Computed values

Calculations on Pd5Pt5Zn2 (C2/m) with r²SCAN yield a 44 component of the elastic stiffness tensor in Voigt notation of 77.3 GPa, a 55 component of the elastic stiffness tensor in Voigt notation of 93.3 GPa, a 66 component of the elastic stiffness tensor in Voigt notation of 75.8 GPa, a 15 component of the elastic stiffness tensor in Voigt notation of -7.1 GPa, a 25 component of the elastic stiffness tensor in Voigt notation of 6.1 GPa and a 35 component of the elastic stiffness tensor in Voigt notation of -4.1 GPa.
With r²SCAN, we obtain for BaSr₅Mg₆ (Cmmm, no. 65) a 44 component of the elastic stiffness tensor in Voigt notation of 19.3 GPa, a 55 component of the elastic stiffness tensor in Voigt notation of 19.2 GPa and a 66 component of the elastic stiffness tensor in Voigt notation of 5.4 GPa.
With r²SCAN, we obtain for Sc₂Ag (Pnma, no. 62) a 11 component of the elastic stiffness tensor in Voigt notation of 93.3 GPa, a 12 component of the elastic stiffness tensor in Voigt notation of 50.7 GPa, a 13 component of the elastic stiffness tensor in Voigt notation of 60.1 GPa, a 22 component of the elastic stiffness tensor in Voigt notation of 125 GPa, a 23 component of the elastic stiffness tensor in Voigt notation of 58.2 GPa and a 33 component of the elastic stiffness tensor in Voigt notation of 127 GPa.
Calculations on Ta5W6Mo (Immm) with r²SCAN yield a 11 component of the elastic stiffness tensor in Voigt notation of 382 GPa, a 12 component of the elastic stiffness tensor in Voigt notation of 188 GPa, a 13 component of the elastic stiffness tensor in Voigt notation of 220 GPa, a 22 component of the elastic stiffness tensor in Voigt notation of 415 GPa, a 23 component of the elastic stiffness tensor in Voigt notation of 190 GPa and a 33 component of the elastic stiffness tensor in Voigt notation of 383 GPa.
With r2SCAN+rVV10, we obtain for Ba2La4Sb3O2 (I4/mmm) a 11 component of the elastic stiffness tensor in Voigt notation of 104 GPa, a 12 component of the elastic stiffness tensor in Voigt notation of 49.9 GPa, a 13 component of the elastic stiffness tensor in Voigt notation of 28.3 GPa, a 33 component of the elastic stiffness tensor in Voigt notation of 88.7 GPa, a 44 component of the elastic stiffness tensor in Voigt notation of 23.8 GPa and a 66 component of the elastic stiffness tensor in Voigt notation of 40.1 GPa.
Calculations on SrVAsO₆ (P3̄1c, no. 163) with r²SCAN yield a 11 component of the elastic stiffness tensor in Voigt notation of 256 GPa, a 12 component of the elastic stiffness tensor in Voigt notation of 131 GPa, a 13 component of the elastic stiffness tensor in Voigt notation of 59.4 GPa, a 33 component of the elastic stiffness tensor in Voigt notation of 133 GPa, a 44 component of the elastic stiffness tensor in Voigt notation of 44.0 GPa and a 15 component of the elastic stiffness tensor in Voigt notation of 24.9 GPa.
With r²SCAN, we obtain for CsSi(P2O7)F (P21) a 11 component of the elastic stiffness tensor in Voigt notation of 152 GPa, a 12 component of the elastic stiffness tensor in Voigt notation of 27.5 GPa, a 13 component of the elastic stiffness tensor in Voigt notation of 18.1 GPa, a 22 component of the elastic stiffness tensor in Voigt notation of 56.7 GPa, a 23 component of the elastic stiffness tensor in Voigt notation of 26.9 GPa and a 33 component of the elastic stiffness tensor in Voigt notation of 49.3 GPa.
With r²SCAN, we obtain for Sc8N5 (R-3m) a 11 component of the elastic stiffness tensor in Voigt notation of 292 GPa, a 12 component of the elastic stiffness tensor in Voigt notation of 73.5 GPa, a 13 component of the elastic stiffness tensor in Voigt notation of 40.7 GPa, a 33 component of the elastic stiffness tensor in Voigt notation of 228 GPa, a 44 component of the elastic stiffness tensor in Voigt notation of 37.4 GPa and a 14 component of the elastic stiffness tensor in Voigt notation of -16.3 GPa.
Calculations on Zr₁₃S₂₄ (P1̄, no. 2) with r²SCAN yield a 44 component of the elastic stiffness tensor in Voigt notation of 37.7 GPa, a 55 component of the elastic stiffness tensor in Voigt notation of 35.5 GPa, a 66 component of the elastic stiffness tensor in Voigt notation of 36.5 GPa, a 14 component of the elastic stiffness tensor in Voigt notation of -4.9 GPa, a 15 component of the elastic stiffness tensor in Voigt notation of 15.4 GPa and a 16 component of the elastic stiffness tensor in Voigt notation of -21.5 GPa.
Calculations on Pb₂ZrTiO₆ (PZT 50/50) (R3, no. 146) with r²SCAN yield a 11 component of the elastic stiffness tensor in Voigt notation of 211 GPa, a 12 component of the elastic stiffness tensor in Voigt notation of 78.1 GPa, a 13 component of the elastic stiffness tensor in Voigt notation of 32.4 GPa, a 33 component of the elastic stiffness tensor in Voigt notation of 144 GPa, a 44 component of the elastic stiffness tensor in Voigt notation of 16.5 GPa and a 14 component of the elastic stiffness tensor in Voigt notation of -23.2 GPa.
Calculations on Cs₃TlBi₂ (Ibam, no. 72) with r2SCAN+rVV10 yield a 44 component of the elastic stiffness tensor in Voigt notation of 3.4 GPa, a 55 component of the elastic stiffness tensor in Voigt notation of 8.1 GPa and a 66 component of the elastic stiffness tensor in Voigt notation of 4.7 GPa.
With r2SCAN+U, we obtain for BaSr3Co4O12 (P1) a 24 component of the elastic stiffness tensor in Voigt notation of -0.6 GPa, a 25 component of the elastic stiffness tensor in Voigt notation of -3.5 GPa, a 26 component of the elastic stiffness tensor in Voigt notation of 0.9 GPa, a 34 component of the elastic stiffness tensor in Voigt notation of 0.3 GPa, a 35 component of the elastic stiffness tensor in Voigt notation of 0.4 GPa and a 36 component of the elastic stiffness tensor in Voigt notation of -0.3 GPa.